compound  symmetry  case  theory  remark  surface energy σ [J/m²]
Ca6Pt5Au (001) surface  No. 71  slab thickness = 14.7 Å  MACE-MPA-0 (machine-learned potential)  -  0.75
Sb2AsSe2  C2/m  (10-1) surface, ending in Sb over Se and As  r²SCAN+rVV10  -  0.44
Nb4O5 (201) surface  No. 137  -  DFT-r2SCAN  -  1.51
Zr5ZnSn3 (10-10) surface  No. 193  -  DFT-r2SCAN  -  1.44
BiMnO3 (001) surface  No. 15  terminated by half a layer of Mn, with O beneath  DFT-r2SCAN  -  1.15
NiCu5 (010) surface  No. 38  slab thickness = 6.3 Å  DFT-r2SCAN  -  1.94
TaTe2Cl6 (01-1) surface  No. 2  -  r²SCAN+rVV10  -  0.16
SrPt2Al2 (102) surface  No. 139  -  DFT-r2SCAN  -  1.17
BaIr2B2 (101) surface  No. 139  B-terminated, with Ir beneath  DFT-r2SCAN  -  1.50
KIrSe2 (10-17) surface  No. 166  -  r²SCAN+rVV10  -  0.70
ordered CdSe0.5Te0.5 (110) surface  No. 122  slab thickness = 4.4 Å  PET-MAD-S 1.6 (machine-learned potential)  -  0.27
Ti2CoNiSi2 (010) surface  No. 26  slab thickness = 13.8 Å  r²SCAN+rVV10  -  3.02
Hf6Zr2N  Fm-3m  (111) surface, 5.1 Å film  DFT-HSE06  doubtful: it includes the strain energy of another functional's geometry  1.80
Y2(SO4)3  R-3c  (0001) surface, ending in Y over 3 O  DFT-r2SCAN  -  0.93
ScBiSe (110) surface  No. 129  slab thickness = 10.8 Å  r²SCAN+SOC  doubtful: it includes the strain energy of another functional's geometry  0.35
garnet-type Ca3Ga2Ge3O12 (110) surface  -  -  DFT-r2SCAN  -  1.60
stannite Cu2CdSiTe4 (102) surface  -  -  DFT-r2SCAN  -  0.38
Zr4Ta2C5 (131) surface  No. 12  -  DFT-r2SCAN  -  1.90
FeB-type TiSi (210) surface  -  -  DFT-r2SCAN  -  1.59
Ta2W2B (170) surface  No. 63  -  DFT-r2SCAN  -  3.58
Ga(NO2)(NO3)4 (001) surface  No. 5  -  r²SCAN+rVV10  -  0.24
Bi3GaO6 (130) surface  No. 36  O-terminated, with Bi2O beneath  DFT-r2SCAN  -  0.41
SrMn2Sb2 (20-21) surface  No. 164  terminated by half a layer of Sr, with Mn beneath  r²SCAN+rVV10  -  0.74
ScPd5Te (001) surface  No. 123  -  DFT-r2SCAN  -  0.63
PdAu2In (100) surface  No. 119  slab thickness = 8.2 Å  DFT-r2SCAN  -  1.06
Co3Zn (11-20) surface  No. 166  slab thickness = 6.3 Å  SevenNet-l3i5 (machine-learned potential)  -  2.21
Ta4Ga2C3 (01-13) surface  No. 164  -  DFT-r2SCAN  -  1.64
LuScAs2 (10-11) surface  No. 186  -  DFT-r2SCAN  -  1.27
VRh3 (0001) surface  No. 194  slab thickness = 12.8 Å  DFT-r2SCAN  -  2.52
AgMg2InS4 (010) surface  No. 31  -  DFT-r2SCAN  -  0.54
Zr3Hg2C2 (0001) surface  No. 166  -  DFT-r2SCAN  -  0.96
Li3RhH6 (100) surface  No. 62  Li-terminated, with LiH2 beneath  DFT-r2SCAN  -  0.34